| Compound | Space group | Theory | Result |
|---|---|---|---|
| monoclinic W₃Zn₃La₄O₁₈ | C2 | HSE06 | total spin moment per formula unit 0.00 μB |
| Ta35WN18 | P1 | r2SCAN | total magnetic moment 0.00 μB per formula unit |
| tetragonal Au₇Pd | I4/mmm | r2SCAN | magnetic moment per formula unit 0.00 μB |
| hexagonal BeCaSi | P6₃/mmc | r²SCAN+rVV10 | total magnetic moment 0.00 μB/formula unit |
| Mg3Co5B2 | Pbam | r2SCAN | magnetic moment 0.00 μB per formula unit |
| rhombohedral Ti₄BaSe₈ | R3̄m | r²SCAN+rVV10 | total magnetization per formula unit 1.92 μ_B |
| rhombohedral Ti₄La₂O₁₁ | R3c | r2SCAN | magnetic moment 0.00 μB per formula unit |
| monoclinic V₃AlO₉ | C2/c | r²SCAN+rVV10 | magnetic moment per formula unit 0.00 μB |
| SrFeOSe | Cmc21 | r2SCAN | M_tot 0.00 μB per formula unit |
| orthorhombic PtFeMn₄ | Cmmm | r2SCAN | total magnetization per formula unit 0.00 μ_B |
| orthorhombic MnSb | Cmcm | LAK | total magnetic moment per formula unit 0.00 μB |
| triclinic Co₂GeO₃ | P1̄ | r²SCAN+U | magnetic moment 0.00 μB/formula unit |
| orthorhombic Ga₂MoWB₂ | Pmmn | revTPSS | magnetic moment 0.00 μB/formula unit |
| monoclinic TaCrF₇ | C2/c | r²SCAN+U | total magnetization per formula unit 0.00 μ_B |
| KAlTe2 | I4/mcm | HSEsol | magnetic moment per formula unit 0.00 μB |
| hexagonal NiTiSiH | P6̄m2 | PBEsol | net magnetic moment 0.00 μB/formula unit |